DFT results

| crystal | symmetry | functional | result |
|---|---|---|---|
| YCu₄Zn₈ | No. 139 | first-order quasi-harmonic phonons in HSE06 (with r2SCAN's k-mesh correction) | HSE06 direction-averaged linear CTE at room temperature 20.0 ppm/K; thermodynamic Grüneisen parameter at room temperature calculated with the HSE06 hybrid functional 2.00; HSE06-calculated thermal pressure slope αV·KT at room temperature 5.39 MPa/K; B_Reuss at room temperature from HSE06 84.6 GPa; isobaric molar heat capacity at room temperature using the HSE06 hybrid functional 326 J/(mol K); quasi-harmonic atomic volume at room temperature (HSE06) 15.17 A^3/atom |
| LaYIr | C2/m | DFT (r2SCAN) | energy above the convex hull 45 meV atom⁻¹; cohesive energy 5.74 eV per atom; density of states at the Fermi energy 1.05 per eV per atom; unenhanced Sommerfeld coefficient γ 7.41 mJ/(mol K²); mass per unit volume 8.65 g cm⁻³; formation energy E_f calculated with spin–orbit coupling (SOC) -0.671 eV per atom |